DFT results

crystal	space group	method	remark	result
Tl2LiAgThO4	Cm	PBEsol	-	conventional cell volume 340.4 Å³; number of atoms in the cell 18
HfWCSi	R3m	PET-OMAD-S (machine-learned potential)	doubtful: it relaxed to a cell whose proportions differ from the given one's by over 8%	conventional cell volume (hexagonal axes, Z = 3) 167.6 Å³
Mn₂As	Pm	r2SCAN	-	conventional cell volume 138.0 Å³; number of atoms in the cell 9
cuprite (Cu₂O)	-	RPBE	-	conventional cell volume 83.93 Å³; number of formula units Z 2
TiSe₂	P6₃/mmc	HSE06+D3	-	conventional cell volume (6 atoms) 124.8 Å³
Ac₂O₃	P3̄m1	r²SCAN+rVV10	-	conventional cell volume (Z = 1) 90.50 Å³
CuRh2Al	Fm-3m	PET-OMat-S (machine-learned potential)	-	conventional cell volume 212.5 Å³; number of atoms in the cell 16
Sc₂In₃YN₆	P3m1	LDA	-	conventional cell volume (Z = 1) 146.1 Å³; volume per atom 12.17 Å³
Mg₂MnRhNi₄C₂	I4/mmm	PBEsol	not the ground state	conventional cell volume (Z = 2) 223.8 Å³; volume per atom 11.19 Å³
Pa₂TiO₆	C2/c	r2SCAN	-	conventional cell volume (36 atoms) 453.6 Å³
Au2AgZn	P4/mmm	PBEsol	-	conventional cell volume (4 atoms) 64.19 Å³
ordered Sn₀.₂₅Ge₀.₇₅	R3m	PET-MAD-S 1.6 (machine-learned potential)	-	conventional cell volume (hexagonal axes, 12 atoms) 313.6 Å³